Within r²SCAN, dimanganese phosphide in I4/mcm (+1.2% shear strain between [001] and [110]) is found to have a DOS near E_F (about ±0.2 eV) of 1.056 states/eV per atom, a strain energy E_s of 0.527 meV per atom and a shear stress of 1.325 GPa.

rhodium triammine trichloride in P2_1/m was studied in r2SCAN+rVV10, where its energy above the convex hull equals 0.0 meV per atom, its atomization energy per atom equals 3.49 eV/atom and its theoretical density equals 2.54 g/cc.

Within HSE, BiO(NO3) in Pcca is found to have a theoretical band gap E_g of 4.12 eV.

GeLaMg2Sn in I4mm was studied in r²SCAN, where its Re(ε) at 633 nm equals 1.1 and its imaginary dielectric function ε_2(633 nm) equals 20.

Within rev-vdW-DF2, GeSSnTe in Pm is found to have a minimum optical phonon frequency ω_min at the Γ point (imaginary modes negative) of 51.59 cm^-1.

Hg16Cd15MoO16Se16 in P1 was studied in r²SCAN, where its magnetic moment equals 0.00 Bohr magnetons per atom.

Within r2SCAN+rVV10 with HSE06 band edges, Hg_{Cd} in CdHgMg2Se4 in I-42m (in the growth that favours it most) is found to have a charge-state +2 formation energy (E_F at the VB maximum) of 0.11 eV and a charge-state 0 formation energy (E_F at the VB maximum) of 0.08 eV.

ZnBeS2 in P-4m2 was studied in r²SCAN, where its d_NN(Be–S) equals 2.14 Å and its d_NN(Zn–S) equals 2.31 Å.

Ba4Fe3O12Sr in Im-3m was studied in r2SCAN+U, where its magnetic moment equals 0.55 Bohr magnetons per atom.

Pd4Sb3Sn in Imm2 was studied in r²SCAN, where its Re(ε) at 633 nm equals -14 and its imaginary dielectric function ε_2(633 nm) equals 17.

Within r2SCAN+rVV10 with HSE06 band edges, F on S's site in Sr4Se3S in P4/mmm (in the growth that favours it most) (remark: further charges may be stable) is found to have a formation energy (E_F = E_g/2) of -0.20 eV.

Within HSE, V_{In}-N_{O} in indium gallium zinc oxide in P2/m (an ordered alloy) (remark: the host may rearrange around v_In(0)) is found to have a complex binding energy (neutral pair from neutral constituents, > 0 is attractive) of 3.17 eV.

Within r²SCAN, Ba3F2O5Sc2 in I4/mmm is found to have an energy above the convex hull of 0.0 meV per atom, an atomization energy per atom of 6.17 eV/atom and a theoretical density of 5.39 g/cc.

Cl6SrTe in R-3 was studied in r2SCAN+rVV10, where its d_NN(Te–Cl) equals 2.55 Å and its d_NN(Sr–Cl) equals 2.91 Å.

Ag_{i} in In4O9Sc2 in P-3c1 was studied in r2SCAN, against HSE06's band edges, where its deepest defect level measured from the nearest band edge equals 1.53 eV.

A configurationally random alloy of GaSb1−xAsx (x = 0.889) in F-43m was studied in HSE, where its theoretical band-gap energy (incl. SOC) equals 1.15 eV and its theoretical band gap bowing parameter equals 1.20 eV.

Within r²SCAN, BiMn2Na3O6 in C2 (+1.5% biaxial strain in the (001) plane) (remark: doubtful) is found to have a harmonic mean of the directional hole effective masses of 1.953 m_0.

Within rVV10, F8MgNbO2V in Cm (+3.6% uniaxial strain along [100], other dimensions held) is found to have a strain energy E_s of 2.975 meV per atom and a uniaxial stress (tension positive) of 1.715 GPa.

Within r2SCAN+rVV10, Mg2MnSe3 in Imm2 is found to have a F_vib including zero-point energy at 50 K of 32 meV per atom, a F_vib including zero-point energy at 100 K of 28 meV per atom, a F_vib including zero-point energy at 200 K of 8 meV per atom, a F_vib including zero-point energy at 298 K of -22 meV per atom, a F_vib including zero-point energy at 600 K of -158 meV per atom and a F_vib including zero-point energy at 1000 K of -397 meV per atom.

Electrons in YSbS3 in P21/m was studied in r2SCAN+SOC (remark: The undoped crystal's own electrons and holes change the coefficient by 10 μV/K or more up to 10¹⁸ per cm³ at 900 K, and the second set's often at heavier doping and lower temperature too. Those values hang on the gap, and on giving electrons and holes the same relaxation time. r2SCAN usually makes a gap too narrow. HSE06 gives these bands a gap of 1.36 eV), where its maximum S²σ/τ at 300 K equals 13 ×10¹⁰ W/(m K² s), its maximum S²σ/τ at 600 K equals 24 ×10¹⁰ W/(m K² s) and its maximum S²σ/τ at 900 K equals 31 ×10¹⁰ W/(m K² s).

Cs4Hg2PbSn in Amm2 was studied in r²SCAN, where its theoretical minimum direct band gap with spin-orbit coupling equals 0.55 eV.

CaLaMgO6Ta in P2_1 was studied in evGW0, where its theoretical band gap E_g equals 7.38 eV.

Within r2SCAN+rVV10, a TaGe2(10-10)/NaF(100) stack (remark: this method failed a lab check: work of separation) is found to have a work of interfacial separation of 0.842 J m-2.

N_{C} in cubic diamond (carbon) was studied in HSE, where its (+/0) defect level above the top of the valence band equals 3.48 eV, its (+/0) defect level below the bottom of the conduction band equals 1.82 eV, its (0/-) defect level above the top of the valence band equals 4.59 eV and its (0/-) defect level below the bottom of the conduction band equals 0.72 eV. Experiment gives C (diamond, Fd-3m) a defect level below the conduction band of 1.7 eV (for N, donor).